Simulation summary

ordered NaGa0.5Al0.5C (space group No. 115) / r2SCAN / net magnetic moment μ 0.00 μB per atom
RhUSi (space group No. 62) / r2SCAN / mean atomic volume 18.1 Å3/atom